[r²SCAN+rVV10] LaI in P-6m2: unit-cell volume = 67.22 Å³, number of formula units Z = 1
[r2SCAN meta-GGA] Mg2ZnBN3 in P6_3/mmc: unit-cell volume = 168.8 Å³, number of formula units Z = 2
[DFT-LDA] TaRuP in F-43m: unit cell volume (Z = 4) = 190.4 Å³, volume per atom = 15.87 Å³
[r2SCAN meta-GGA] CsBa3La4Au12Zn4 in P6/mmm: conventional cell volume = 638.2 Å³, number of formula units Z = 1
[DFT (PBEsol)] LiCuSi in P-62m: conventional cell volume = 123.2 Å³, number of formula units Z = 3, volume per atom = 13.69 Å³
[SOGGA] W2CuPt in P4/mmm: unit cell volume (4 atoms) = 57.19 Å³
[r2SCAN meta-GGA] TaWMo4CoIr in Pmm2: volume of the conventional unit cell (8 atoms) = 122.2 Å³
[r2SCAN meta-GGA] Na3AlCr2Se6 in C2/m: unit cell volume (Z = 2) = 498.7 Å³, volume per atom = 20.78 Å³
[vdW-DF-C09] C10CdMn2O10 in P-1: unit cell volume = 317.1 Å³, number of atoms in the cell = 23, volume per atom = 13.79 Å³
[r2SCAN meta-GGA] LaGaGe in P3m1: volume of the conventional unit cell = 71.22 Å³, number of formula units Z = 1
[DFT (PBE)] Mn2B in I4/mcm: volume of the unit cell (12 atoms) = 106.3 Å³, volume per atom = 8.861 Å³
[DFT (PBEsol)] Pb5S2SeTe2 in Imm2: unit cell volume = 586.2 Å³, number of formula units Z = 2
[MACE-MPA-0 (machine-learned potential)] CdSnHg2Se4 in Pmn2_1: volume of the conventional unit cell (16 atoms) = 529.2 Å³
[r2SCAN meta-GGA] Fe7Co in Im-3m: cell volume (Z = 2) = 184.9 Å³
[PET-OMat-S (machine-learned potential)] Cs2PbCdCl6 in P4/mmm: cell volume = 338.7 Å³, number of formula units Z = 1
[rev-vdW-DF2] TaWSe3Te in P3m1: cell volume (6 atoms) = 138.2 Å³, volume per atom = 23.03 Å³
[r2SCAN meta-GGA] RbGdRu4P4 in P4/mmm: unit cell volume = 187.5 Å³, number of formula units Z = 1
[HISS+SOC] Hg2Zn2SSe3 in R3m: unit-cell volume (hexagonal axes) = 593.2 Å³, number of formula units Z = 3
[r2SCAN meta-GGA] Mn11RhSe12 in C2/m: conventional cell volume = 936.0 Å³, number of atoms in the cell = 48
[DFT (PBEsol)] CsNiBr3 in P63/mmc: unit cell volume (Z = 2) = 293.6 Å³
[r2SCAN meta-GGA] Pt5Zn4Ga in P4/mmm: cell volume V (Z = 1) = 142.6 Å³, volume per atom = 14.26 Å³
[r²SCAN+U] Mg11Mn8Fe2Ge8VO40 in R-3m: cell volume V (hexagonal axes, 210 atoms) = 2213 Å³, volume per atom = 10.54 Å³
[HSE06 hybrid DFT] Fr2Ag3Cl5 in C2/m: unit cell volume (20 atoms) = 632.4 Å³
[SCAN+rVV10] ScTe in P6_3/mmc: volume of the unit cell (Z = 4) = 201.4 Å³
[r2SCAN meta-GGA] Rb2AgIn7 in P4mm: conventional cell volume = 301.2 Å³, number of atoms in the cell = 10
[MACE-MPA-0 (machine-learned potential)] LaTa2Ir2 in Fmmm: cell volume V = 433.5 Å³, number of atoms in the cell = 20
[r2SCAN meta-GGA] AgCuRuF6 in P42nm: conventional cell volume = 244.8 Å³, number of formula units Z = 2
[DFT-LDA] WSTe in P-6m2: unit cell volume (Z = 2) = 122.1 Å³
[MACE-MPA-0 (machine-learned potential)] ordered PbZr0.5Ti0.5O3 in P4/mmm: volume of the unit cell (10 atoms) = 137.8 Å³, volume per atom = 13.78 Å³
[r²SCAN+rVV10] C26H28Cl2CuN4O8 in P-1: conventional cell volume = 630.7 Å³, number of atoms in the cell = 69, volume per atom = 9.140 Å³
[MACE-MPA-0+D3(BJ) (machine-learned potential)] SmRhO3 in Pnma: unit cell volume (20 atoms) = 240.8 Å³
[DFT-LDA] Hf2ZrS6 in P-31m: cell volume (9 atoms) = 183.9 Å³, volume per atom = 20.43 Å³